Simulation summary

At the r²SCAN level, Nb2VRh (Ama2, no. 40) shows a volume-specific absorption cross-section σ_abs/V of a small sphere in H₂O (400–700 nm) of 10 μm²/μm³ and a volume-specific absorption cross-section σ_abs/V of a small sphere in H₂O (700–1350 nm) of 2.6 μm²/μm³. According to r²SCAN, Ca2Fe2Ge2C (C2/m, no. 12) has a C46 of 4.1 GPa. At the r²SCAN level, Sc2NiPt2Zn (Ibam) shows a plasma energy ħω_p of 3.19 eV, an rms Fermi velocity ⟨v_F²⟩^(1/2) of 4.31 ×10⁵ m/s, a bulk resistivity × electron mean free path of 22.7 ×10⁻¹⁶ Ω m², a ħω_p,min of 2.14 eV, a maximum plasma frequency of 3.76 eV and a ρλ product along the best axis of 17.6 ×10⁻¹⁶ Ω m². At the optB88-vdW level, HfWTi2Si4 (Pmm2, no. 25) (remark: doubtful: it includes the strain energy of another functional's geometry) shows a formation energy per atom of -0.24 eV per atom. At the rev-vdW-DF2 level, Sb4Te (P2_1/m, no. 11) shows a mass per unit volume of 6.53 g/cc and a density of states at the Fermi level of 0.34 per eV per atom. According to r²SCAN, Li3MnAmN3 (R-3, no. 148) has a convex hull distance ΔE_hull of 35 meV atom⁻¹, a cohesive energy (E_coh) of 3.85 eV per atom, a mass per unit volume of 6.73 g/cc and an energy of formation including the spin-orbit interaction of -0.786 eV per atom. At the r²SCAN level, Au2GeSb (R-3m, no. 166) shows a Fermi-level density of states of 0.40 per eV per atom. At the r²SCAN+rVV10 level, Ba3InO (Pm-3m, no. 221) shows a C11 of 53.0 GPa, a C12 of 27.8 GPa and a C44 of 21.7 GPa.